Calculated properties

| Compound | Space group | System | Theory | Remark | Result |
|---|---|---|---|---|---|
| intermetallic SrAcPd₂ | Amm2 | - | r2SCAN meta-GGA | - | calculated VBM–CBM gap 0.00 eV |
| C₁₁H₁₄N₂O₅ | P1̄ | - | r2SCAN+rVV10 | - | occupation n_2p per N atom 2.8; N 2p-band center vs. VBM (occupied states) -5.75 eV |
| PuPt₂Si₂ (plutonium platinum silicide) | P4/nmm | - | r2SCAN meta-GGA | - | electronic DOS at the Fermi energy 0.80 per eV per atom |
| stannite-type Cu₂CoSiS₄ | - | - | r2SCAN meta-GGA | not the ground state | largest local spin magnetic moment μ_spin 2.351 μ_B |
| Ba₃Sc₂Cr₂As₂O₅ | I4/mmm | -3% biaxial strain parallel to (100) | PBEsol+DMFT | - | largest long-lived d-shell local moment in the paramagnetic state 3.732 μ_B; highest instantaneous on-site magnetic moment of the d electrons 3.950 μ_B |
| Fm-3m TiN(100) on R-3m KSmS2(10-14) | - | - | r2SCAN+rVV10 | this method failed a lab check: work of separation | work of separation (WoS) 0.582 J m-2 |
| intermetallic Fe₂RuIr₆ | P1̄ | - | r2SCAN meta-GGA | - | elastic modulus c24 -1.9 GPa; elastic modulus c25 12.9 GPa; elastic modulus c26 1.1 GPa; elastic modulus c34 -6.9 GPa; elastic modulus c35 2.4 GPa; elastic modulus c36 0.1 GPa |
| CsPOS₂ | Immm | - | r2SCAN+rVV10 | - | energy above the hull (EAH) 42 meV per atom; atomisation energy per atom 4.02 eV atom⁻¹; ρ_calc 2.84 g/cm3 |
| Na2CdGe2Se6 | Cc | - | r2SCAN+rVV10 | - | mean net atomic charge of Na from Bader analysis 0.87 e; mean net atomic charge of Cd from Bader analysis 0.79 e; mean net atomic charge of Ge from Bader analysis 1.04 e; mean net atomic charge of Se from Bader analysis -0.77 e |
| intermetallic Ti₆AgIn₅ | Cmmm | - | r2SCAN meta-GGA | - | elastic modulus c44 76.5 GPa; elastic modulus c55 77.5 GPa; elastic modulus c66 82.7 GPa |
| NaC₆ (sodium carbide) | P2/m | (010)-oriented surface | r2SCAN meta-GGA | - | E_vac − EF 2.84 eV |
| intermetallic Co₁₅Al₁₃ | R3̄ | - | r2SCAN meta-GGA | - | V/N 11.4 Å^3/atom |
| CdC₂O₄·3H₂O | P1̄ | mobile holes (h⁺) | HSE06 + spin-orbit coupling | The holes are so heavy that they may hop rather than move in bands, which the calculation assumes | peak τ-scaled power factor σS²/τ at room temperature 12 ×10¹⁰ W/(m K² s); peak τ-scaled power factor σS²/τ at 600 K 13 ×10¹⁰ W/(m K² s); peak τ-scaled power factor σS²/τ at 900 K 14 ×10¹⁰ W/(m K² s) |
| Ba₂Pt₄Ge₃As | P4̄m2 | - | r2SCAN meta-GGA | - | Ba-site Vzz 1.44 ×10²¹ V/m²; Ba quadrupolar asymmetry parameter ηQ 0.72; absolute value of eQV_zz/h at the barium nucleus 8.22 MHz; Ba NQR frequency ν_NQR (highest line) 4.45 MHz; As-site Vzz -10.3 ×10²¹ V/m²; As quadrupolar asymmetry parameter ηQ 0.00 |
| LaRhPtGe₂ (lanthanum rhodium platinum germanide) | P4/nmm | - | r2SCAN meta-GGA | - | bulk modulus B0 140 GPa |
| KCu₂NbS₄ (potassium copper niobium sulfide) | Ama2 | - | r2SCAN meta-GGA | signs depend on the cell's orientation | lattice-mediated part of the Pockels coefficient r51 -1.11 pm/V; lattice-mediated part of the Pockels coefficient r42 0.16 pm/V; lattice-mediated part of the Pockels coefficient r13 0.31 pm/V; lattice-mediated part of the Pockels coefficient r23 -0.27 pm/V; lattice-mediated part of the Pockels coefficient r33 0.74 pm/V |
| intermetallic MgRhZn₂ | I4/mmm | - | r2SCAN meta-GGA | - | unscreened Drude plasma energy 5.75 eV; minimum unscreened plasma energy over polarizations 5.54 eV; lowest plasmon energy 14.84 eV; localized surface plasmon resonance quality factor −ε1/ε2 at 633 nm 0.39; percentage of solar radiation absorbed by an opaque slab 43 %; luminous transmittance of a 10 nm thick film 37 % |
| NaAuI₆ (sodium gold iodide) | P1̄ | - | r2SCAN+rVV10 | - | hole effective mass at 21° from [111] 0.74 m₀; hole effective mass at 9° from [011̄] 0.93 m₀; mh* (29° from a) 3.8 m₀ |
| a-Ni₅₀B₃₄W₁₀Ta₆ | - | - | r2SCAN meta-GGA | a learned potential made the glass | density d 10.4 g/cm3 |
| intermetallic Zr₂PdZn₃In₂ | P4̄m2 | - | GGA-PBEsol | - | E_form -0.28 eV atom⁻¹ |
| Co₂₂B₆Sb | Fm3̄m | - | r2SCAN meta-GGA | - | mean net atomic charge of Co from Bader analysis 0.12 e; mean net atomic charge of B from Bader analysis -0.50 e; mean net atomic charge of Sb from Bader analysis 0.25 e |
| B₂S₃ | P2₁/c | (100)-oriented surface, B-terminated, with 2 S and B beneath | r2SCAN+rVV10 | - | specific surface energy 0.28 J m-2 |
| Au₃ScO₆ (gold scandium oxide) | P1̄ | Sc-site Mg (Mg_Sc), μi fixed by the host's decomposition phases | r2SCAN with HSE06 band edges | further charges may be stable | defect formation energy ΔHD,q (q = 0, EF = EV) 0.92 eV; defect formation energy ΔHD,q (q = -1, EF = EV) 1.28 eV |
| Na2Cu(CO3)2·3H2O | P21/c | - | r2SCAN+rVV10 | - | elastic modulus c44 12.5 GPa; elastic modulus c55 7.3 GPa; elastic modulus c66 19.0 GPa; elastic modulus c15 3.7 GPa; elastic modulus c25 3.9 GPa; elastic modulus c35 3.9 GPa |